[DD-RSH-CAM] BrOPr in P4/nmm, native praseodymium interstitial (Prᵢ) (remark: 4f levels left out): trap level Et − Ev (0/1-) = 5.33 eV, trap depth Ec − Et (0/1-) = 1.09 eV
[r2SCAN with HSE06 band edges] AgZnGaS3 in Cm, Zn vacancy (remark: further charges may be stable): trap level Et − Ev (1-/2-) = 0.87 eV, trap depth Ec − Et (1-/2-) = 1.06 eV